DFT results

r²SCAN + SOC gives As1 In1 Se1 Zn1 in R3m, no. 160 (remark: The undoped crystal's own electrons and holes change the coefficient by 10 μV/K or more up to 10¹⁹ per cm³ at 900 K, and the second set's often at heavier doping and lower temperature too. Those values hang on the gap, and on giving electrons and holes the same relaxation time. r2SCAN usually makes a gap too narrow. HSE06 gives these bands a gap of 0.90 eV) an a-axis Seebeck coefficient αa (undoped, T = 300 K) of -416 μV K⁻¹, an a-axis Seebeck coefficient αa (undoped, T = 600 K) of -259 μV K⁻¹, an a-axis Seebeck coefficient αa (undoped, T = 900 K) of -176 μV K⁻¹, an intrinsic Scc(300 K) of -920 μV K⁻¹, an intrinsic Scc(600 K) of -494 μV K⁻¹ and an intrinsic Scc(900 K) of -351 μV K⁻¹.
r²SCAN + SOC gives Cu2HgSnSe4 in Pmn21 (remark: The undoped crystal's own electrons and holes change the coefficient by 10 μV/K or more up to 10¹⁹ per cm³ at 300 K, up to 10²⁰ at 600 K and up to 10²⁰ at 900 K, and the second set's often at heavier doping and lower temperature too. Those values, of which some even have their sign reversed, hang on the gap, and on giving electrons and holes the same relaxation time. r2SCAN can close a real gap) an intrinsic S at 300 K of -75 μV K⁻¹, an intrinsic S at 600 K of -66 μV K⁻¹ and an intrinsic S at 900 K of -65 μV K⁻¹.
r²SCAN + SOC gives Ga1 La1 O1 Se2 in Pca21, no. 29 an a-axis Seebeck coefficient αa (undoped, T = 900 K) of 109 μV K⁻¹, a Sb (undoped, 900 K) of 1103 μV K⁻¹ and an intrinsic Scc(900 K) of 53 μV K⁻¹.
HSE06 + SOC predicts that Ga2Te3 in I41md has an a-axis Seebeck coefficient αa (undoped, T = 900 K) of 11 μV K⁻¹ and an intrinsic Scc(900 K) of -379 μV K⁻¹.
r²SCAN + SOC gives cesium tetrachloroaurate in C2/c, no. 15 a Seebeck coefficient α (undoped, direction of maximum σ, T = 900 K) of -540 μV K⁻¹, a 900 K undoped thermopower along the axis of second-highest σ of 233 μV K⁻¹ and an undoped Seebeck coefficient along the third-best conducting direction at 900 K of 566 μV K⁻¹.
r²SCAN + SOC predicts that the yttrium tungsten carbide YWC2 in Pnma, no. 62 (remark: The undoped crystal's own electrons and holes change the coefficient by 10 μV/K or more up to 10²¹ per cm³ at 300 K, up to 10²¹ at 600 K and up to 10²¹ at 900 K, and the second set's often at heavier doping and lower temperature too. Those values, of which some even have their sign reversed, hang on the overlap, and on giving electrons and holes the same relaxation time. r2SCAN can close a real gap. HSE06 gives these bands no gap) has a Sb (undoped, 300 K) of 4 μV K⁻¹ and a Sb (undoped, 900 K) of 9 μV K⁻¹.
r²SCAN + SOC predicts that NaCdSb in Pnma (remark: The undoped crystal's own electrons and holes change the coefficient by 10 μV/K or more up to 10¹⁸ per cm³ at 300 K, up to 10¹⁹ at 600 K and up to 10²⁰ at 900 K, and the second set's often at heavier doping and lower temperature too. Those values, of which some even have their sign reversed, hang on the gap, and on giving electrons and holes the same relaxation time. r2SCAN usually makes a gap too narrow. HSE06 gives these bands a gap of 0.43 eV) has an intrinsic S at 300 K of -278 μV K⁻¹, an intrinsic S at 600 K of -188 μV K⁻¹ and an intrinsic S at 900 K of -151 μV K⁻¹.
r²SCAN + SOC predicts that the barium strontium magnesium phosphide BaSrMgP2 in Cmc21, no. 36 has an a-axis Seebeck coefficient αa (undoped, T = 900 K) of -310 μV K⁻¹, a Sb (undoped, 900 K) of -350 μV K⁻¹ and an intrinsic Scc(900 K) of -514 μV K⁻¹.
HSE06 + SOC gives ZrSe3 in P21/m an intrinsic S at 600 K of -325 μV K⁻¹ and an intrinsic S at 900 K of -281 μV K⁻¹.
r²SCAN + SOC gives Ca2Ag3AsO6 in C2/m a Seebeck coefficient α (undoped, direction of maximum σ, T = 900 K) of -563 μV K⁻¹, a 900 K undoped thermopower along the axis of second-highest σ of -369 μV K⁻¹ and an undoped Seebeck coefficient along the third-best conducting direction at 900 K of -338 μV K⁻¹.